Simulation summary

When Zr2Ru3Si4 in C2/c is calculated with DFT-r2SCAN (remark: metallic, and in good metals electrons carry most of the heat), the B/G is 1.88, the longitudinal elastic wave velocity (v_l) is 6.90 km s⁻¹, the transverse speed of sound is 3.85 km s⁻¹, the average acoustic velocity is 4.28 km s⁻¹, the θ_D is 519 K and the minimum lattice thermal conductivity is 1.3 W m⁻¹ K⁻¹.